Simulation summary

rVV10 predicts that NbTaTe$_{4}$ (R3m) has a unit cell volume (hexagonal axes) of 501.6 Å³ and a number of formula units Z of 3.
SevenNet-0 (machine-learned potential) gives B2 FeRh (Pm-3m) a conventional cell volume (Z = 1) of 27.37 Å³.
r2SCAN+rVV10 predicts that MoTa$_{2}$CN$_{2}$ (Ama2) has a conventional cell volume (Z = 4) of 269.9 Å³.
PET-MAD-S 1.6 (machine-learned potential) gives CdLi$_{2}$SiS$_{3}$Te (Cm) a unit cell volume (Z = 2) of 362.6 Å³.